Calculated properties

formula; space group; case; method; remark; energy relative to the ferromagnetic start [meV per V atom]
VHfS₄; I4̄, #82; antiferromagnetic order between adjacent (101) planes; r²SCAN; doubtful: it includes the strain energy of another functional's geometry; 8.09